First-principles data

Calculations on SmOsSi₃ (I4mm) with r²SCAN (remark: 4f levels left out) yield an energy above the convex hull of 21 meV atom⁻¹, a D(EF) of 0.35 per eV per atom, a Sommerfeld constant without mass enhancement of 4.10 mJ/(mol K²), a mass density of 8.03 g/cm³ and a formation enthalpy with spin-orbit coupling of -0.650 eV per atom. With PBEsol+DMFT, we obtain for Ta₃Ni (Pm3̄n) a Sommerfeld constant of 8.240 mJ/(mol K²).